We ran r2SCAN with HSE06 band edges on As on P's site in 2-MnP4 (P-1) (site 2i at 0.3 0.65 0.42) and found that its ZPL for capture of a valence-band hole (initial charge state -1) is 1.27 eV, its relaxation energy for hole capture in charge state -1 is 0.39 eV, its mean phonon energy of the q → q + 1 hole-capture transition with q = -1 is 39 meV, its lower limit of the Huang-Rhys parameter for hole capture at q = -1 is 10.2, its crossing-point barrier for nonradiative multiphonon hole capture by the center in charge state -1 is 0.49 eV and its PL peak position for radiative hole capture by the -1 charge state is 0.88 eV.
When substitutional nitrogen on the oxygen site (N_O) in alpha-Ga4GeO8 (C2/m) (Wyckoff 4i, at 0.11 0 0.7 in direct coordinates) is calculated with r2SCAN with HSE06 band edges, the ZPL for capture of a valence-band hole (initial charge state -1) is 2.69 eV, the relaxation energy for hole capture in charge state -1 is 1.01 eV, the mean phonon energy of the q → q + 1 hole-capture transition with q = -1 is 58 meV, the lower limit of the Huang-Rhys parameter for hole capture at q = -1 is 17.3, the crossing-point barrier for nonradiative multiphonon hole capture by the center in charge state -1 is 0.71 eV and the PL peak position for radiative hole capture by the -1 charge state is 1.69 eV.